Formula  Symmetry  Case  Functional  Result  experimental value
NaFeS2  I-42d, #122  -  GGA-PBEsol  crystal density 2.72 g/cm3  -
Rb2NbVO6  P21/m, #11  -  r²SCAN  cell volume per atom 17.0 Å³/atom  -
NaCa2SbTe4  Cm, #8  -  r²SCAN  formation energy from the elements -1.20 eV/atom  -
SrZnOSe  P63mc  -  r²SCAN+rVV10  crystal density 5.06 g/cm3; signed distance to the hull of all other phases (positive above) 3 meV per atom; cohesive energy of the solid 4.32 eV/atom  -
Ba3Ga2N4  Pnna, #52  -  r²SCAN  formation energy from the elements -0.72 eV/atom  -
LaPdGe  Pnma  -  a learned potential, quasi-harmonic to first order, on a structure that the potential relaxed and DFT didn't  average linear thermal expansion coefficient at 300 K (machine-learning potential) 15.9 ppm/°C; average Grüneisen parameter at 300 K from a machine-learning potential 2.27; MLIP-predicted isochoric thermal pressure coefficient at 300 K 4.28 MPa/K; α_a(300 K) from a machine-learned interatomic potential 31.6 ppm/°C; MLIP-predicted axial thermal expansion coefficient α_b at 300 K 7.8 ppm/°C; MLIP-predicted c-axis CTE at 300 K 8.3 ppm/°C  -
K4BaV2S8  Ibam, #72  -  r²SCAN, of the electrons alone, at long wavelengths  birefringence magnitude 0.071; refractive index n 2.112  -
ZrO2  P42/nmc, #137  -  GGA-PBE  magnetic moment 0.00 μB/atom  -
K4PtPd  R-3m  -  GGA-PBEsol  harmonic average of the effective mass of holes over crystal directions 1.539 m₀; G_Hill 6.91 GPa; isotropic Young's modulus in the Voigt–Reuss–Hill (VRH) scheme 17.88 GPa; elastic stiffness constant C11 23.27 GPa; elastic stiffness constant C12 9.41 GPa  -
beta-PbO  -  two-dimensional crystal, 2 layers  r²SCAN+rVV10  cleavage energy E_cl 0.37 J/m²  -
Mn2FeCrO6  R3, #146  -  r²SCAN  crystal density 5.35 g/cm3; cohesive energy of the solid 5.20 eV/atom  -
LaBr3(ClO2)2  P2/m, #10  -  r²SCAN+rVV10  magnetic moment 0.00 μB/atom  -
BiOAt  P4/nmm, #129  -  r²SCAN+rVV10  average electron effective mass 0.22 m₀  -
Y2Fe3Ir  R-3m  -  GGA-PBE  calculated band-gap energy 0.00 eV  -
Zr2BS  P63/mmc, #194  -  r²SCAN  crystal density 5.65 g/cm3; signed distance to the hull of all other phases (positive above) -49 meV per atom; cohesive energy of the solid 6.51 eV/atom; DOS at the Fermi level 0.40 per eV per atom  -
NaNiO2  Cc  -  r²SCAN+U  crystal density 4.79 g/cm3; signed distance to the hull of all other phases (positive above) 39 meV per atom  NaNiO2 (monoclinic low-temperature form, C2/m): density 4.72 g/cm³